Computed values

Calculations on tetragonal TiBaO3 (space group No. 99) with PET-OMAD-S (machine-learned potential) yield a unit cell volume (5 atoms) of 63.68 Å³. Calculations on RuO2 (space group P42/mnm) with PBE yield a unit cell volume (Z = 2) of 63.72 Å³ and a volume per atom of 10.62 Å³. Calculations on PdK2Se2 (space group No. 71) with r²SCAN+rVV10 yield a unit cell volume (Z = 2) of 264.6 Å³ and a volume per atom of 26.46 Å³. With HSE06, we obtain for ScGaInBN4 (space group Pm) a unit cell volume of 91.96 Å³ and a number of formula units Z of 1. With PET-MAD-S 1.6 (machine-learned potential), we obtain for SnAuZr (space group No. 62) (remark: doubtful: it relaxed to a cell whose proportions differ from the given one's by over 8%) a unit cell volume (Z = 4) of 251.5 Å³. With r2SCAN, we obtain for Pd3U3Sb4 (space group No. 220) a unit cell volume (Z = 4) of 936.0 Å³. With r2SCAN, we obtain for GePbSi2C3Sn (space group Cm) a unit cell volume (Z = 2) of 253.6 Å³. Calculations on face-centered cubic Y with PET-MAD-S 1.6 (machine-learned potential) yield a unit cell volume of 133.2 Å³ and a number of atoms in the cell of 4. With LAK, we obtain for Mg5Zn (space group P-62m) a unit cell volume of 124.1 Å³ and a number of formula units Z of 1. With r2SCAN, we obtain for Hf2TiN (space group Cmmm) a unit cell volume of 131.1 Å³ and a number of atoms in the cell of 8. Calculations on SnHf2Pb3O9 (space group No. 99) with PBEsol yield a unit cell volume (15 atoms) of 210.0 Å³. With HISS+SOC, we obtain for TiZr2Mg (space group No. 123) a unit cell volume (Z = 1) of 87.25 Å³. With r2SCAN, we obtain for Ga2HgSe2 (space group No. 12) a unit cell volume (Z = 2) of 276.6 Å³ and a volume per atom of 27.66 Å³. With r²SCAN+rVV10, we obtain for Tl2In3At5 (space group C2/m) a unit cell volume (20 atoms) of 860.8 Å³. With r2SCAN, we obtain for Bi2PaCa (space group No. 166) a unit cell volume (hexagonal axes, Z = 3) of 407.6 Å³ and a volume per atom of 33.97 Å³. Calculations on Mo10Ta (space group No. 12) with EAM (force field) yield a unit cell volume of 347.4 Å³ and a number of atoms in the cell of 22.